With DFT-r2SCAN, we obtain for tetragonal As2 Ba1 Cu6 (#123) an elastic constant C11 of 154 GPa, an elastic constant C12 of 15.4 GPa, an elastic constant C13 of 60.8 GPa, an elastic constant C33 of 105 GPa, an elastic constant C44 of 38.7 GPa and an elastic constant C66 of 6.9 GPa. Calculations on Pd2PtSb (P4/mmm) with DFT-r2SCAN yield a density of states at the Fermi energy including spin-orbit interaction of 0.78 per eV per atom. Calculations on rhombohedral Hf1 Si6 Te8 (#148) with r2SCAN+rVV10 yield an energy barrier for interlayer sliding of 7.73 meV/Å² and an energy barrier for interlayer sliding at the more resistant gap if two exist of 7.73 meV/Å². With r2SCAN with spin–orbit coupling, we obtain for electrons in Ag2MgSnSe4 (I-42m) (remark: The undoped crystal's own electrons and holes change the coefficient by 10 μV/K or more up to 10¹⁸ per cm³ at 600 K and up to 10¹⁹ at 900 K, and the second set's often at heavier doping and lower temperature too. Those values hang on the gap, and on giving electrons and holes the same relaxation time. r2SCAN usually makes a gap too narrow. HSE06 gives these bands a gap of 0.97 eV) a maximum S²σ/τ at 300 K of 1.2 ×10¹⁰ W/(m K² s), a maximum S²σ/τ at 600 K of 3.4 ×10¹⁰ W/(m K² s) and a maximum S²σ/τ at 900 K of 9.3 ×10¹⁰ W/(m K² s).